DFT results

According to r²SCAN+U+rVV10, C₁₂H₁₈Fe₃N₄O₁₈ (P1̄, No. 2) has a magnetisation of 0.093 T.